Computed values

Compound & Space group & System & Method & Remark & Result \\
\hline
Cs2OsO2F4 & C2/m & uniaxial [001] strain of +2.4%, laterally clamped & PBEsol & doubtful & static εr 9.3 \\
disodium selenate & Fddd & - & r²SCAN & - & dNN(Se–O) 1.65 Å; dNN(Na–O) 2.32 Å \\
MgCrVO4 & Imma & - & r²SCAN & - & avg. spin mag. moment per Cr (own + induced) 2.91 μ_B; avg. spin mag. moment per V (own + induced) 1.91 μ_B \\
Fe3Al & I4/mmm & - & r²SCAN & - & principal EFG component Vzz at the Al site 0.27 ×10²¹ V/m²; ηQ(Al) 0.00; Al quadrupolar coupling magnitude 0.974 MHz; highest-frequency Al NQR line 0.292 MHz \\
hexagonal lanthanum(III) oxide & - & (10-10)-oriented surface, top layer a half layer of O, then LaO & r²SCAN & - & onset of empty surface states below the bulk CB edge 0.76 eV; direction-averaged surface stress (tensile positive) -0.3 N/m \\
Cu2GeTeS2 & Cc & - & r²SCAN & - & atomic volume 20.8 Å³/atom \\
InAlNSb & P3m1 & - & PET-OMat-S (machine-learned potential) & - & heat of formation -0.01 eV atom⁻¹ \\
LaYAg2Sn2 & P3m1 & (0001)-oriented surface, top layer a half layer of La, then Ag & r²SCAN & - & vacuum work function 2.01 eV \\
Y3IrPd2Sn3 & P-62m & - & r²SCAN & - & reflection dip wavelength λ_dip 460 nm; reflectivity at the bottom of the spectral dip 42 % \\
NiAu3Bi8 & R-3 & - & r2SCAN+rVV10 & - & dNN(Ni–Bi) 2.67 Å; dNN(Au–Bi) 2.82 Å \\
Ba3MnTa4O15 & P4/mbm & - & r2SCAN+U & - & convex hull distance ΔE_hull 24 meV atom⁻¹; density 7.70 g/cm³; formation energy with SOC -3.172 eV atom⁻¹ \\
Hf3S2SeTe3 & R3 & - & BEEF-vdW & - & reflectivity at 589 nm 28.39 %; 589 nm refractive index 2.052; extinction coefficient k at 589 nm 1.465; 193 nm refractive index 1.863; extinction coefficient k at 193 nm 1.647 \\
VP(10-10) on top of Ba2PdF6(100) & - & - & r2SCAN+rVV10 with HSE06 band edges & this method failed a lab check: a barrier's change between two metals on one substrate & electron Schottky barrier 1.10 eV; hole Schottky barrier 2.93 eV \\
Y6BiS4 & Cmcm & - & r²SCAN & - & CIELAB lightness L* 74; color coordinate a* 1; b* 19; chroma (C*ab) 19 \\
Sr2VN3 & C2/c & O on the N site, Wyckoff position 8f (0.22, 0.34, 0.37) & HSE06 & further charges may be stable & charge-state transition level (+1/0) referenced to the VBM 2.18 eV; charge-state transition level (+1/0) under the CBM 0.35 eV \\
Sr4Mg3Ag & P4/mmm & (110)-oriented surface, thickness t = 5.7 Å & r²SCAN & - & vacuum work function 2.60 eV \\